zinc-blende AlSb(110) with a cubic AcH$_2$(110) overlayer
functional: r²SCAN+rVV10 with HSE06 band edges
remark: this method failed a lab check: a barrier's change between two metals on one substrate
barrier height Φ$_{Bn}$: 0.52 eV
barrier height Φ$_{Bp}$: 1.04 eV

orthorhombic BeSiN$_2$(010) with a bcc K(100) overlayer
functional: r²SCAN+rVV10 with HSE06 band edges
remark: this method failed a lab check: a barrier's change between two metals on one substrate
barrier height Φ$_{Bn}$: 3.27 eV
barrier height Φ$_{Bp}$: 3.23 eV

film of Sc$_3$Si$_5$ on diamond(111)
functional: r²SCAN with HSE06 band edges
remark: this method failed its lab check
barrier height Φ$_{Bn}$: 4.25 eV
barrier height Φ$_{Bp}$: 1.05 eV

film of Zr$_5$Si$_3$ on GaP(100)
functional: r²SCAN with HSE06 band edges
remark: this method failed a lab check: a barrier's change between two contacts on one III–V crystal; this method failed a lab check: a barrier's change between two nitrides or other such compounds on Si or Ge
barrier height Φ$_{Bn}$: 1.12 eV
barrier height Φ$_{Bp}$: 1.12 eV